[r2SCAN+D3(BJ)] rhombohedral CsRbSrTe2O8 (R3m, No. 160): cell volume (hexagonal axes, 39 atoms) = 719.8 Å³, volume per atom = 18.46 Å³
[r2SCAN] tetragonal MgRuSi (P4/nmm, No. 129): unit cell volume = 99.96 Å³, number of atoms in the cell = 6
[r2SCAN] tetragonal ScAu2Sb (I4/mmm, No. 139): cell volume = 159.3 Å³, number of atoms in the cell = 8
[PBE] Nb2As3P (C2/m): unit cell volume (24 atoms) = 427.9 Å³, volume per atom = 17.83 Å³
[PBEsol] Al2TaSbO8 (P2): unit cell volume (12 atoms) = 120.5 Å³, volume per atom = 10.04 Å³
[r2SCAN] HfVNiRh5 (P4/mmm): cell volume = 110.5 Å³, number of atoms in the cell = 8
[r2SCAN+rVV10] Tl3RhCl7 (Cm): unit cell volume (Z = 2) = 588.1 Å³
[MACE-MPA-0 (machine-learned potential)] Sr5Mg4Zn (P4/mmm): volume of the unit cell = 352.9 Å³, number of formula units Z = 1, volume per atom = 35.29 Å³